## PdNi2Ga in P4/mmm
r2SCAN results
volume of the unit cell: 49.41 Å³
number of formula units Z: 1
volume per atom: 12.35 Å³

## ZrCl$_{3}$ (zirconium trichloride) in P6$_{3}$/mcm
PBE results
volume of the unit cell: 274.8 Å³
number of atoms in the cell: 8

## CrMnO$_{5}$Y in #14
r2SCAN+U results
unit cell volume (Z = 4): 351.7 Å³
volume per atom: 10.99 Å³

## SrCeO$_{3}$ (strontium cerate) in Pnma
PBE results
cell volume: 324.6 Å³
number of formula units Z: 4

## SrLaGaO$_{4}$ (strontium lanthanum gallate) in I4mm
r2SCAN results
volume of the unit cell: 186.9 Å³
number of atoms in the cell: 14
volume per atom: 13.35 Å³

## BiF3 in Pm-3m
r2SCAN results
unit cell volume (Z = 1): 92.32 Å³

## MgKCsSe$_{2}$ in P$\bar{4}$m2
PBEsol results
volume of the conventional unit cell (Z = 1): 167.6 Å³
volume per atom: 33.52 Å³

## Al$_{2}$Sr$_{2}$Si$_{2}$P$_{5}$N in P1
PBEsol results
unit-cell volume (Z = 1): 246.0 Å³

## B4N3P in Imm2
GFN1-xTB (tight binding) results
conventional cell volume: 163.9 Å³
number of formula units Z: 2

## Si2O3 in R-3c
r2SCAN results
cell volume V (hexagonal axes): 457.8 Å³
number of formula units Z: 6

## SnPbSb2O4Cl2 in Amm2
r2SCAN results
volume of the conventional unit cell: 373.5 Å³
number of formula units Z: 2

## ordered Ba$_{3}$Al$_{1.5}$Ga$_{0.5}$GeSi in P1
PBEsol results
unit cell volume: 427.7 Å³
number of atoms in the cell: 14